Formula & Symmetry & Method & Result \\
\hline
Cs2TiS3 & Cmcm & DFT (r2SCAN) & high-frequency dielectric constant 4.77 \\
Li2SO4·H2O & P2_1 & DFT (r2SCAN) & high-frequency dielectric constant 2.19; minimum optical phonon frequency at q = 0 75 1/cm; highest Γ-point phonon frequency including LO–TO splitting 3661 1/cm \\